DFT results

Crystal & Space group & Theory & Mean atomic volume [A^3/atom] \\
\hline
FeRuRhGe & F-43m & r2SCAN & 13 \\